Simulation summary

Hf₃CN₂ (I4/mmm, tetragonal) / PET-OMAD-S (machine-learned potential) / lowest Γ-point phonon frequency excluding acoustic modes (imaginary reported as negative): 125.5 cm-1 / average linear thermal expansion coefficient at 300 K: 6.894 ppm/K / heat-capacity-weighted average of the mode Grüneisen parameters at 300 K: 1.893 / Cp(300 K): 117.06 J/(mol K) / absolute entropy at 298.15 K: 128.88 J/(mol K)
HfLuB₄ (Pmmm, orthorhombic) / r²SCAN / lowest Γ-point phonon frequency excluding acoustic modes (imaginary reported as negative): 150.2 cm-1 / average linear thermal expansion coefficient at 300 K: 5.402 ppm/K / heat-capacity-weighted average of the mode Grüneisen parameters at 300 K: 1.332 / Cp(300 K): 101.52 J/(mol K) / absolute entropy at 298.15 K: 91.26 J/(mol K)
scandium(III) selenide (Sc2Se3) (P2₁/m, monoclinic) / PET-OMAD-S (machine-learned potential) / lowest Γ-point phonon frequency excluding acoustic modes (imaginary reported as negative): 61.93 cm-1 / average linear thermal expansion coefficient at 300 K: 12.34 ppm/K / heat-capacity-weighted average of the mode Grüneisen parameters at 300 K: 0.867 / Cp(300 K): 118.85 J/(mol K) / absolute entropy at 298.15 K: 174.00 J/(mol K)
pyrite-type SiAs2 (Pa-3) / r²SCAN / lowest Γ-point phonon frequency excluding acoustic modes (imaginary reported as negative): 112.8 cm-1 / average linear thermal expansion coefficient at 300 K: 10.96 ppm/K / heat-capacity-weighted average of the mode Grüneisen parameters at 300 K: 1.438 / Cp(300 K): 69.66 J/(mol K) / absolute entropy at 298.15 K: 84.54 J/(mol K)
Au₃NbSe₂Te₂ (Cmm2, orthorhombic) / PET-OMAD-S (machine-learned potential) / lowest Γ-point phonon frequency excluding acoustic modes (imaginary reported as negative): 31.28 cm-1 / average linear thermal expansion coefficient at 300 K: 5.687 ppm/K / heat-capacity-weighted average of the mode Grüneisen parameters at 300 K: 0.392 / Cp(300 K): 192.80 J/(mol K) / absolute entropy at 298.15 K: 357.44 J/(mol K)
Ag₂AlBSe₄ (I-4, tetragonal) / PBEsol / lowest Γ-point phonon frequency excluding acoustic modes (imaginary reported as negative): 21.61 cm-1 / average linear thermal expansion coefficient at 300 K: 5.463 ppm/K / heat-capacity-weighted average of the mode Grüneisen parameters at 300 K: 0.677 / Cp(300 K): 179.28 J/(mol K) / absolute entropy at 298.15 K: 277.76 J/(mol K)
alpha-B (R-3m) / PBEsol / lowest Γ-point phonon frequency excluding acoustic modes (imaginary reported as negative): 489.1 cm-1 / average linear thermal expansion coefficient at 300 K: 3.408 ppm/K / linear thermal expansion coefficient perpendicular to the c axis at 300 K: 3.642 ppm/K / linear thermal expansion coefficient parallel to the c axis at 300 K: 2.939 ppm/K / heat-capacity-weighted average of the mode Grüneisen parameters at 300 K: 0.881 / Cp(300 K): 10.95 J/(mol K) [experimental value: B (phase not stated): linear thermal expansion coefficient 5 10⁻⁶/K (273 to 373 K), linear thermal expansion coefficient 4.8 10⁻⁶/K (polycrystal, 298 to 573 K); B (rhombohedral, R-3m): heat capacity 11.09 J/(mol K) (293 K); B (β, rhombohedral, R-3m): Grüneisen parameter 1 (high-temperature value, thermal expansion)]
scheelite zirconium germanate (ZrGeO4), under 5 GPa pressure / PET-OMAD-S (machine-learned potential) / lowest Γ-point phonon frequency excluding acoustic modes (imaginary reported as negative): 160.0 cm-1 / average linear thermal expansion coefficient at 300 K: 4.134 ppm/K / heat-capacity-weighted average of the mode Grüneisen parameters at 300 K: 1.012 / Cp(300 K): 107.70 J/(mol K) / absolute entropy at 298.15 K: 94.68 J/(mol K)
ordered In₀.₄Ga₀.₂Al₀.₄N (I-4m2, tetragonal) / PBEsol / lowest Γ-point phonon frequency excluding acoustic modes (imaginary reported as negative): 85.70 cm-1 / average linear thermal expansion coefficient at 300 K: 3.414 ppm/K / heat-capacity-weighted average of the mode Grüneisen parameters at 300 K: 0.738 / Cp(300 K): 35.50 J/(mol K) / absolute entropy at 298.15 K: 34.46 J/(mol K)
RuAsSe (P21/c) / PBEsol / lowest Γ-point phonon frequency excluding acoustic modes (imaginary reported as negative): 114.8 cm-1 / average linear thermal expansion coefficient at 300 K: 6.489 ppm/K / heat-capacity-weighted average of the mode Grüneisen parameters at 300 K: 1.391 / Cp(300 K): 68.88 J/(mol K) / absolute entropy at 298.15 K: 80.16 J/(mol K)
ordered GaP₀.₂₅As₀.₅Sb₀.₂₅ (P-42m, tetragonal) / PET-OMAD-S (machine-learned potential) / lowest Γ-point phonon frequency excluding acoustic modes (imaginary reported as negative): 69.62 cm-1 / average linear thermal expansion coefficient at 300 K: 5.270 ppm/K / heat-capacity-weighted average of the mode Grüneisen parameters at 300 K: 0.596 / Cp(300 K): 46.46 J/(mol K) / absolute entropy at 298.15 K: 66.66 J/(mol K)
strontium selenide (SrSe) (P6₃/mmc, hexagonal) / PET-OMAD-S (machine-learned potential) / lowest Γ-point phonon frequency excluding acoustic modes (imaginary reported as negative): 81.18 cm-1 / average linear thermal expansion coefficient at 300 K: 15.22 ppm/K / linear thermal expansion coefficient perpendicular to the c axis at 300 K: 14.16 ppm/K / linear thermal expansion coefficient parallel to the c axis at 300 K: 17.36 ppm/K / heat-capacity-weighted average of the mode Grüneisen parameters at 300 K: 1.474 / Cp(300 K): 49.56 J/(mol K)